compound & space group & case & method & remark & magnetic moment [μB/atom] \\
\hline
CNCl & P$\bar{3}$m1, no. 164 & - & r²SCAN+D4 & - & 0.00 \\
Ni$_{3}$NaO$_{6}$ & C2/m, no. 12 & - & r2SCAN meta-GGA & the magnetic order is undecided & 0.00 \\
Ga$_{2}$InLuO$_{6}$ & P31m, no. 157 & - & r2SCAN meta-GGA & - & 0.00 \\
FeLi$_{2}$F$_{6}$ & C2/m, no. 12 & - & r²SCAN+U & - & 0.00 \\
PdFe$_{2}$Na$_{3}$O$_{6}$ & C2/m, no. 12 & - & r²SCAN+U & - & 0.00 \\
GaBiO$_{3}$ & Pmc2$_{1}$, no. 26 & - & r2SCAN meta-GGA & - & 0.00 \\
HgK$_{2}$S$_{2}$ & Pbcm, no. 57 & - & r²SCAN+rVV10 & - & 0.00 \\
Be$_{2}$V$_{2}$SiB & Cmcm, no. 63 & - & r2SCAN meta-GGA & - & 0.00 \\
Li$_{2}$Si$_{3}$B$_{2}$O$_{10}$ & C2, no. 5 & - & r2SCAN meta-GGA & - & 0.00 \\
GdKCs$_{4}$S$_{4}$ & I$\bar{4}$, no. 82 & - & GGA-PBE & - & 0.70 \\
Rb$_{3}$AsTe$_{3}$ & P$\bar{1}$, no. 2 & - & r²SCAN+rVV10 & - & 0.00 \\
PtErSb & F$\bar{4}$3m, no. 216 & - & r²SCAN+rVV10 & 4f moments left out & 0.00 \\
MnCdTe$_{2}$(11$\bar{2}$0) & P$\bar{3}$m1, no. 164 & 4.2 Å film & GGA-PBE & - & 1.25 \\
Ca$_{2}$BCF$_{3}$ & P4/nbm, no. 125 & - & r²SCAN+rVV10 & - & 0.00 \\
G-La2Si2O7 & P21/c & - & r2SCAN meta-GGA & - & 0.00 \\
CaKP & F$\bar{4}$3m, no. 216 & - & r²SCANh & - & 0.00 \\
SnSbTe & P-3m1 & - & GGA-PBEsol & - & 0.00 \\
BeYNaF$_{6}$ & P$\bar{6}$, no. 174 & - & r2SCAN meta-GGA & - & 0.00 \\
NiSi$_{5}$P$_{4}$ & I$\bar{4}$, no. 82 & - & r2SCAN meta-GGA & - & 0.00 \\
Ag$_{3}$CsTe$_{2}$ & P$\bar{3}$m1, no. 164 & - & r2SCAN meta-GGA & - & 0.00 \\
PdSiS3 & Pmma & - & HSE06+D3 & - & 0.00 \\
InS & C2/m, no. 12 & - & GGA-PBE & - & 0.00 \\
PtIrNaB$_{2}$ & Fdd2, no. 43 & - & GGA-PBE & - & 0.00 \\
SnInBaH & P3m1, no. 156 & - & r2SCAN meta-GGA & - & 0.00 \\
KAlC$_{2}$O$_{6}$ & R$\bar{3}$c, no. 167 & - & r²SCAN+rVV10 & - & 0.00 \\
MoRuCl$_{6}$ & R32, no. 155 & - & r²SCAN+U+rVV10 & - & 0.25 \\
Na2PdCl4 & C2/m & - & r²SCAN+rVV10 & - & 0.00 \\
NaSc2O4H & P-3m1 & - & r2SCAN meta-GGA & - & 0.00 \\
Ti2Mo & P6/mmm & - & r2SCAN meta-GGA & - & 0.00 \\
Al$_{4}$Cr$_{2}$Lu & I4/mmm, no. 139 & - & r2SCAN meta-GGA & - & 0.00 \\
AuSrNa$_{3}$ & Cmcm, no. 63 & - & r²SCAN+rVV10 & - & 0.00 \\
AuLuO$_{2}$ & P6$_{3}$/mmc, no. 194 & - & r²SCAN+rVV10 & - & 0.00 \\